DFT results

ZrW2Mo2C5 [P3m1] by MACE-MPA-0 (machine-learned potential) → unit cell volume (10 atoms) 108.3 Å³
Ta2GeC [Immm] by r2SCAN meta-GGA → unit cell volume 121.0 Å³, number of atoms in the cell 8, volume per atom 15.12 Å³
RbIn5Br6 [C2/m] by r²SCAN+rVV10 → unit cell volume 863.0 Å³, number of formula units Z 2
RuNiCuGa [F-43m] by PET-OMat-S (machine-learned potential) → unit cell volume (16 atoms) 202.7 Å³, volume per atom 12.67 Å³
Ta4CoBe [P4/mcc] by r2SCAN meta-GGA → unit cell volume 181.1 Å³, number of atoms in the cell 12
SrY2Te4 [I-42d] by r²SCAN+rVV10 → unit cell volume (Z = 4) 860.2 Å³
Cs2H2S3O11 [C2] by r²SCAN+rVV10 → unit cell volume (Z = 2) 590.0 Å³
TiMoGe2Si2 [F222] by PET-OMat-S (machine-learned potential) → unit cell volume 354.1 Å³, number of formula units Z 4, volume per atom 14.75 Å³